First-principles data

Crystal  Symmetry  Functional  Remark  Result  expt.
Zr₂CrMnCo₂  Cmcm  PBEsol+DMFT  -  Sommerfeld parameter γ 42.972 mJ/(mol K²)  -
ordered Sr₀.₅Ca₀.₅NiIn₂  Amm2  r2SCAN  -  formation energy relative to the convex hull 35 meV atom⁻¹; atomization energy per atom 3.27 eV per atom; DOS(EF) 0.44 per eV per atom; bare electronic specific heat coefficient γ 4.16 mJ/(mol K²); ρ_calc 6.55 g/cc  -
a-In₂₀.₄Ga₁₂.₈Al₆.₈O₆₀  -  r2SCAN+rVV10  a learned potential made the glass  phonon entropy at 300 K 2.41 k_B per atom; zero point energy EZP 68.8 meV atom⁻¹  -
Mn5O8  C2/m  r2SCAN+U, quasi-harmonic to first order, at constant pressure, with the electrons' part, if any  -  heat capacity at constant pressure at 300 K (r2SCAN+U) 239 J/(mol K)  -
TbCo₂B₂  I4/mmm  PBEsol+DMFT  not the ground state  Sommerfeld parameter γ 3.960 mJ/(mol K²)  -
BaLa₂Sc₂O₇  P4₂/mnm  r2SCAN  -  vibrational entropy S_vib at T = 50 K 22 J/(mol K); vibrational entropy S_vib at T = 100 K 77 J/(mol K); vibrational entropy S_vib at T = 200 K 190 J/(mol K); vibrational entropy S_vib at T = 298 K 282 J/(mol K); vibrational entropy S_vib at T = 600 K 470 J/(mol K); vibrational entropy S_vib at T = 1000 K 618 J/(mol K)  -
MgRhAu₂  P4/mmm  r2SCAN  -  formation energy relative to the convex hull 24 meV atom⁻¹; atomization energy per atom 3.86 eV per atom; DOS(EF) 0.52 per eV per atom; bare electronic specific heat coefficient γ 4.92 mJ/(mol K²); ρ_calc 13.46 g/cc; formation energy with SOC -0.375 eV per atom  -
GeO₂  Ama2  PET-OMAD-S (machine-learned potential)  -  lowest q = 0 optical phonon frequency ν_opt (minus sign if imaginary) 27.13 cm-1; directionally averaged linear coefficient of thermal expansion (CTE) at 300 K 3.281 ppm/°C; macroscopic Grüneisen parameter at 300 K 0.151; Cp (300 K) 53.58 J/(mol K); entropy at 298.15 K 62.04 J/(mol K)  GeO2 (amorphous): linear thermal expansion coefficient = 7.7 10⁻⁶/K; GeO2 (hexagonal, P3121): heat capacity = 52.1 J/(mol K); GeO2 (rutile, P42/mnm): Grüneisen parameter = 1.166 (293 K, thermal, from Hill average bulk modulus, ultrasonic pulse); GeO2 (tetragonal, P42/mnm): standard entropy = 9.5 cal/(mol K) (298 K)
ScMgPd₁₄  P4/mmm  r2SCAN  -  formation energy relative to the convex hull 18 meV atom⁻¹; atomization energy per atom 4.29 eV per atom; DOS(EF) 1.05 per eV per atom; bare electronic specific heat coefficient γ 39.5 mJ/(mol K²); ρ_calc 10.66 g/cc  -
IrRhCo₂Al₄  P4/mmm  PBEsol+DMFT  -  Sommerfeld parameter γ 11.832 mJ/(mol K²)  -
ThSi2-type BaGe2  I41/amd  r2SCAN  -  formation energy relative to the convex hull 49 meV atom⁻¹; atomization energy per atom 3.85 eV per atom; DOS(EF) 0.37 per eV per atom; bare electronic specific heat coefficient γ 2.58 mJ/(mol K²); ρ_calc 5.55 g/cc  density = 5.6 g/cm³ (alpha-ThSi2 type, high-pressure phase, measured density)
K₂LiAlH₆  R3̄m  r2SCAN  -  heat capacity at 50 K and constant volume 24 J/(mol K); heat capacity at 100 K and constant volume 59 J/(mol K); heat capacity at 200 K and constant volume 99 J/(mol K); heat capacity at 298 K and constant volume 131 J/(mol K); heat capacity at 600 K and constant volume 195 J/(mol K); heat capacity at 1000 K and constant volume 225 J/(mol K)  -